{"compound": "Ba2Rh3AgBi4", "space_group": "P-4m2", "method": "r2SCAN+rVV10", "E above hull [meV per atom]": 60, "atomization energy per atom [eV per atom]": 4.02, "total density of states (TDOS) at E_F [per eV per atom]": 0.63, "Sommerfeld constant without mass enhancement [mJ/(mol K²)]": 15.0, "crystallographic density D_x [g/cm^3]": 9.94, "spin-orbit-corrected formation energy per atom [eV per atom]": -0.450}
{"compound": "Th2PuSe3", "space_group": "P-3m1", "method": "r2SCAN+rVV10", "E above hull [meV per atom]": 8, "atomization energy per atom [eV per atom]": 5.88, "total density of states (TDOS) at E_F [per eV per atom]": 0.71, "Sommerfeld constant without mass enhancement [mJ/(mol K²)]": 10.02, "crystallographic density D_x [g/cm^3]": 10.15, "spin-orbit-corrected formation energy per atom [eV per atom]": -1.764}